Calculated properties

With r2SCAN+rVV10, we obtain for 3R graphite (carbon) (C) a heat capacity C_v at 50 K of 0.5 J/(mol K), a heat capacity C_v at 100 K of 1.7 J/(mol K), a heat capacity C_v at 200 K of 4.9 J/(mol K), a heat capacity C_v at 298 K of 8.4 J/(mol K), a heat capacity C_v at 600 K of 16.4 J/(mol K) and a heat capacity C_v at 1000 K of 21.0 J/(mol K). As measured, C (diamond, Fd-3m) has a heat capacity of 6.1 J/(mol K) (298.15 K).
With DFT (r2SCAN), we obtain for monoclinic Cu2SiS3 (space group Cc) a heat capacity C_v at 50 K of 34.2 J/(mol K), a heat capacity C_v at 100 K of 72.0 J/(mol K), a heat capacity C_v at 200 K of 114.0 J/(mol K), a heat capacity C_v at 298 K of 130.8 J/(mol K), a heat capacity C_v at 600 K of 144.6 J/(mol K) and a heat capacity C_v at 1000 K of 147.6 J/(mol K).
Calculations on atacamite copper oxychloride (Cu2(OH)3Cl) with DFT (r2SCAN) yield a heat capacity C_v at 50 K of 27.0 J/(mol K), a heat capacity C_v at 100 K of 63.9 J/(mol K), a heat capacity C_v at 200 K of 111.6 J/(mol K), a heat capacity C_v at 298 K of 140.4 J/(mol K), a heat capacity C_v at 600 K of 178.2 J/(mol K) and a heat capacity C_v at 1000 K of 195.3 J/(mol K).
Calculations on Mg3Si4O10(OH)2 (space group P-1) with r2SCAN+rVV10 yield a heat capacity C_v at 50 K of 21 J/(mol K), a heat capacity C_v at 100 K of 88 J/(mol K), a heat capacity C_v at 200 K of 229 J/(mol K), a heat capacity C_v at 298 K of 319 J/(mol K), a heat capacity C_v at 600 K of 437 J/(mol K) and a heat capacity C_v at 1000 K of 481 J/(mol K). Experimentally, it has a heat capacity of 332 J/(mol K) (talc, 273 to 373 K, mean over 0 to 100 C).
With r2SCAN+U+rVV10, we obtain for chromium tetrafluoride (CrF4) (space group C2/c) a heat capacity C_v at 50 K of 15.5 J/(mol K), a heat capacity C_v at 100 K of 43.5 J/(mol K), a heat capacity C_v at 200 K of 79.0 J/(mol K), a heat capacity C_v at 298 K of 97.0 J/(mol K), a heat capacity C_v at 600 K of 116.0 J/(mol K) and a heat capacity C_v at 1000 K of 121.5 J/(mol K).
Calculations on PdSiS₃ (space group C2/m) with r2SCAN+rVV10 yield a heat capacity C_v at 50 K of 22.5 J/(mol K), a heat capacity C_v at 100 K of 51.5 J/(mol K), a heat capacity C_v at 200 K of 89.0 J/(mol K), a heat capacity C_v at 298 K of 105.0 J/(mol K), a heat capacity C_v at 600 K of 119.0 J/(mol K) and a heat capacity C_v at 1000 K of 122.5 J/(mol K).
Calculations on CaZn3O4 (space group Cm) with DFT (r2SCAN) yield a heat capacity C_v at 50 K of 32.0 J/(mol K), a heat capacity C_v at 100 K of 73.6 J/(mol K), a heat capacity C_v at 200 K of 132.0 J/(mol K), a heat capacity C_v at 298 K of 161.6 J/(mol K), a heat capacity C_v at 600 K of 188.8 J/(mol K) and a heat capacity C_v at 1000 K of 195.2 J/(mol K).
With r2SCAN+U, we obtain for Na2CoGeO4 (space group Pmn21) a heat capacity C_v at 50 K of 25.6 J/(mol K), a heat capacity C_v at 100 K of 68.8 J/(mol K), a heat capacity C_v at 200 K of 127.2 J/(mol K), a heat capacity C_v at 298 K of 156.0 J/(mol K), a heat capacity C_v at 600 K of 185.6 J/(mol K) and a heat capacity C_v at 1000 K of 194.4 J/(mol K).
Calculations on B₂SO₆ (space group Ibam) with DFT (r2SCAN) yield a heat capacity C_v at 50 K of 10.8 J/(mol K), a heat capacity C_v at 100 K of 35.1 J/(mol K), a heat capacity C_v at 200 K of 82.8 J/(mol K), a heat capacity C_v at 298 K of 119.7 J/(mol K), a heat capacity C_v at 600 K of 180.0 J/(mol K) and a heat capacity C_v at 1000 K of 205.2 J/(mol K).
Calculations on BaMgP2O7 (space group P21/c) with DFT (r2SCAN) yield a heat capacity C_v at 50 K of 34 J/(mol K), a heat capacity C_v at 100 K of 80 J/(mol K), a heat capacity C_v at 200 K of 143 J/(mol K), a heat capacity C_v at 298 K of 182 J/(mol K), a heat capacity C_v at 600 K of 238 J/(mol K) and a heat capacity C_v at 1000 K of 258 J/(mol K).
Calculations on AuAgS₂ (space group C2/m) with r2SCAN+rVV10 yield a heat capacity C_v at 50 K of 36.8 J/(mol K), a heat capacity C_v at 100 K of 60.0 J/(mol K), a heat capacity C_v at 200 K of 84.0 J/(mol K), a heat capacity C_v at 298 K of 92.0 J/(mol K), a heat capacity C_v at 600 K of 97.6 J/(mol K) and a heat capacity C_v at 1000 K of 99.2 J/(mol K).
With DFT (r2SCAN), we obtain for Ag₂CaF₈ (space group P4/mcc) a heat capacity C_v at 50 K of 59 J/(mol K), a heat capacity C_v at 100 K of 124 J/(mol K), a heat capacity C_v at 200 K of 198 J/(mol K), a heat capacity C_v at 298 K of 231 J/(mol K), a heat capacity C_v at 600 K of 262 J/(mol K) and a heat capacity C_v at 1000 K of 270 J/(mol K).